Ca2Zn6Ga (space group P-3m1, #164) | r²SCAN | EFG asymmetry parameter η at the Ga site: 0.00 | size of the Ga NMR quadrupolar coupling C_Q: 7.28 MHz | position of the highest-frequency peak in the gallium NQR spectrum: 3.64 MHz
WMnNi14 (space group P4/mmm, #123) | r²SCAN | average volume per atom: 11.0 Å³/atom
Cs2Pb2TeS2 (space group C2/m) | r²SCAN shifted to the HSE06 gap + SOC | direct absorption edge (α = 10 μm⁻¹): 1.70 eV | η_max of an ideal 0.5 μm thick solar cell (direct transitions only): 26.3 %
cadmium monosulfide (space group P63mc, #186) | r²SCAN+rVV10 with HSE06 band edges | p-type pinning energy E_pin(p) − E_VBM: -0.08 eV | n-type Fermi-level limit below the conduction band edge: -0.85 eV
Ti2CBi (space group R-3m, #166) | r²SCAN | V_zz at the Ti nucleus: 2.65 ×10²¹ V/m² | EFG asymmetry parameter η at the Ti site: 0.00 | size of the Ti NMR quadrupolar coupling C_Q: 15.8 MHz | position of the highest-frequency peak in the titanium NQR spectrum: 3.39 MHz | V_zz at the C nucleus: 0.32 ×10²¹ V/m² | EFG asymmetry parameter η at the C site: 0.00
C41H35FeNP2 (space group P1) | r²SCAN+rVV10 | avg. Bader vol. (N): 24.1 Å³ | avg. Bader vol. (H): 6.6 Å³ | avg. Bader vol. (Fe): 9.9 Å³ | avg. Bader vol. (C): 11.2 Å³ | avg. Bader vol. (P): 9.7 Å³
TmAsS (space group Pnma, #62) | HSE06 (remark: 4f levels left out) | computed E_gap: 0.00 eV
ScTe (space group P-6m2) | r²SCAN+rVV10 | wavelength of the reflectance dip: 670 nm | R_min at the reflectivity dip: 32 %
Ta3BC2 (space group I4/mmm, #139) | r²SCAN | ε_2 at 0.5 eV excluding the intraband (Drude) term: 26 | ε_2 at 0.75 eV excluding the intraband (Drude) term: 14 | ε_2 at 1 eV excluding the intraband (Drude) term: 10 | ε_2 at 1.25 eV excluding the intraband (Drude) term: 8.4 | ε_2 at 1.5 eV excluding the intraband (Drude) term: 7.7 | ε_2 at 2 eV excluding the intraband (Drude) term: 8.5
BaNb4O6 (001)/TiB (001) | r²SCAN+rVV10 | ideal work of separation: 3.10 J m-2 | shortest interfacial contact distance: 1.92 Å | ΔΦ (BaNb4O6 relative to TiB): -0.159 eV
Sr2Pt3Si5 (space group Ibam) | r²SCAN | D(E_F): 0.28 per eV per atom
Mg4Rh5In (space group P4/mmm, #123) | r²SCAN | avg. Bader vol. (Mg): 5.2 Å³ | avg. Bader vol. (Rh): 23.2 Å³ | avg. Bader vol. (In): 14.6 Å³
Ag8Au3 (space group C2/m, #12) | r²SCAN | optical absorption per unit volume of a small spherical particle in water between 400 and 700 nm: 47 μm²/μm³ | optical absorption per unit volume of a small spherical particle in water between 700 and 1350 nm: 0.69 μm²/μm³
C16H18ClN3O2 (space group P-1, #2) | r²SCAN+rVV10 | average volume per atom: 9.3 Å³/atom
La2Ag4Ga3Sn (space group P-4m2, #115) | r²SCAN | bulk resistivity times mean free path along the axis where the product is largest: 18.6 ×10⁻¹⁶ Ω m²
CoAuIn4 (space group P4/mmm, #123) | HSE06 | average volume per atom: 21.4 Å³/atom
MnPd5Cu2 (space group I4/mmm, #139) | r²SCAN | V_zz at the Mn nucleus: -1.03 ×10²¹ V/m² | EFG asymmetry parameter η at the Mn site: 0.00 | size of the Mn NMR quadrupolar coupling C_Q: 8.23 MHz | position of the highest-frequency peak in the manganese NQR spectrum: 2.47 MHz | V_zz at the Cu nucleus: 1.96 ×10²¹ V/m² | EFG asymmetry parameter η at the Cu site: 0.63
Na3Sc(BO3)2 (space group P21/c, #14), at a temperature of 300 K | r²SCAN | cubic anharmonic force as a percentage of the harmonic force at classical thermal displacements: 15
AgScCr2O8·2H2O (space group P-1, #2) | r²SCAN | highest lattice vibrational frequency: 3527 1/cm | highest longitudinal-optic mode frequency at the Brillouin zone centre: 3527 1/cm | centroid of the phonon DOS: 658 1/cm | Debye temperature from the mean phonon frequency: 1263 K | width of the widest forbidden frequency range between phonon bands: 1842 1/cm | vibrational energy at 0 K: 122.4 meV atom⁻¹
In3PaBr7 (space group Cm) | r²SCAN+rVV10 shifted to the HSE06 gap | RI at 589 nm (close to the ab-plane normal): 2.08 | n(589 nm) at 3° from the a axis: 2.11 | index of refraction along b at a wavelength of 589 nm: 2.21
CaCuP2 (space group Cmcm, #63) | r²SCAN | bare intraband plasma frequency ħω_p: 6.19 eV | lowest of the three principal unscreened plasma energies: 1.48 eV | lowest volume plasmon energy E_p: 16.09 eV | localised surface plasmon Q factor (−ε_1/ε_2) for 633 nm light: 0.12 | solar-weighted absorptance of an optically thick sample: 43 %
brannerite-type magnesium metavanadate, substitutional Al on the Mg site (Al(Mg)), at the chemical potential limit most favorable to the defect | r²SCAN with HSE06 band edges (remark: further charges may be stable) | formation energy at the VBM for charge state +1: -2.01 eV
Th2Ir2Pt4Ga (space group R-3m) | r²SCAN | mass per unit volume: 16.84 g cm⁻³ | energy above the lowest-energy combination of other phases: 99 meV atom⁻¹ | atomization energy per atom: 6.64 eV atom⁻¹ | DOS(E_F): 0.52 per eV per atom
CsAg3Se2 (space group C2/m), holes | r²SCAN + SOC (remark: The undoped crystal's own electrons and holes change the coefficient by 10 μV/K or more up to 10¹⁸ per cm³ at 600 K and up to 10¹⁹ at 900 K, and the second set's often at heavier doping and lower temperature too. Those values, of which some even have their sign reversed, hang on the gap, and on giving electrons and holes the same relaxation time. r2SCAN usually makes a gap too narrow. HSE06 gives these bands a gap of 0.94 eV) | (PF/τ)_max (300 K): 9.4 ×10¹⁰ W/(m K² s) | (PF/τ)_max (600 K): 19 ×10¹⁰ W/(m K² s) | (PF/τ)_max (900 K): 33 ×10¹⁰ W/(m K² s)